Simulation summary

compound & space group & method & unit-cell volume (16 atoms) [Å³] & volume per atom [Å³] \\
\hline
Cs2TlBi & No. 225 & DFT-r2SCAN & 750.4 & 46.90 \\